Calculated properties

crystal & space group & method & ρλ along the worst axis [×10⁻¹⁶ Ω m²] \\
\hline
Nb$_{2}$Fe$_{3}$Ir & R-3m & r2SCAN & 17.8 \\
BaRhIn4 & Cmcm & r2SCAN & 30.0 \\